First-principles data

Calculations on the Mg_In-Si_In complex in InP with HSE yield a net spin moment (charge 0) of 0 μB.
With HSE, we obtain for the Ge_Ga-F_i complex in GaN a net spin moment (charge +2) of 0 μB and a net spin moment (charge 0) of 0 μB.
Calculations on Mg on Si's site next to Mg on Si's site in alpha-quartz SiO2 (P3221) with HSE (remark: Mg_Si–Mg_Si(-4) may not be converged; Mg_Si–Mg_Si can rearrange into a lower defect) yield a net spin moment (charge -4) of 0 μB.
Calculations on the Fe_Ga-Mg_Ga complex in beta-Ga2O3 (C2/m) with HSE yield a net spin moment (charge +1) of 3 μB, a net spin moment (charge 0) of 4 μB and a net spin moment (charge -1) of 5 μB.
With HSE, we obtain for the Ga_Cd-Va_Cd complex in CdTe a net spin moment (charge +1) of 0 μB and a net spin moment (charge -1) of 0 μB.
With HSE, we obtain for the B_Ge-S_Ge complex in Ge a net spin moment (charge +1) of 0 μB and a net spin moment (charge 0) of 1 μB.
With HSE, we obtain for the Si_Zr-Va_Zr complex in monoclinic ZrO2 (P2_1/c) (remark: Si_Zr–v_Zr(-4) may not be converged) a net spin moment (charge -4) of 0 μB.
Calculations on the O_F-F_i complex in α-CaF2 with HSE (remark: another spin is within 0.1 eV) yield a net spin moment (charge 0) of 0 μB.